O13Rb2W4 (Pbcm, orthorhombic) by DFT (r2SCAN) => magnetic moment 0.00 μB/atom
AlGaLi2O4 (Pmn21, orthorhombic) by DFT (r2SCAN) => density 3.53 g/cm³, energy above competing phases 17 meV/atom, cohesive energy 5.19 eV/atom
O2-lithium cobalt oxide (P63mc, hexagonal) by r²SCAN+U => harmonic heat capacity per volume at 298 K by r2SCAN+U 3.57 MJ/(m³·K)
L12 Pd3Pt by DFT (r2SCAN) (remark: doubtful: the average over energy may be far from the value at the Fermi level itself, and can even change the other way) => density of states within about 0.4 eV of the Fermi level 1.530 states/eV per atom
CCoLa (P42/mmc, tetragonal) by DFT (r2SCAN) => density 6.61 g/cm³, cohesive energy 5.63 eV/atom, states at Fermi level 0.47 per eV per atom
Cu3ITe (P-3m1, trigonal) by r²SCAN+rVV10 => formation energy -0.09 eV/atom
VCoSi (F-43m) by DFT (PBE) (remark: doubtful) => static dielectric constant 43.4
CdHgSeTe (R3m), In substituting for Cd, 1 in 7 by DFT-LDA => substitution energy 0.55 eV
rock-salt silver bromide, initially in the B1 phase by GFN1-xTB (tight binding) => longitudinal speed of sound in a polycrystal 3.341 km/s, transverse speed of sound in a polycrystal 1.321 km/s, elastic Debye temperature 152.2 K [expt.: longitudinal speed of sound 3.06 km/s (low temperature, LA phonon velocity near zone centre), Debye temperature 144 K (298 K, calorimetric, room temperature fit)]
GaAl2N3 (I4/mmm), +1% uniaxial strain along [100] by PET-OMat-S (machine-learned potential) => mean lattice thermal conductivity at 300 K 18.34 W/(m K), lattice thermal conductivity across the c axis at 300 K 20.21 W/(m K), lattice thermal conductivity along the c axis at 300 K 14.60 W/(m K), mean lattice thermal conductivity at 300 K with a single isotope of each element 18.43 W/(m K)
2H-CuO2Sc by DFT (PBEsol) => bulk modulus 149 GPa
antiperovskite BiNSr3 by DFT (PBEsol) => lattice constant a 5.179 Å, density 5.806 g/cm³, mean distance to the nearest neighbour 2.804 Å, mean distance from Sr to its 2 nearest neighbours 2.590 Å [expt.: a = 5.207 Å (cubic antiperovskite)]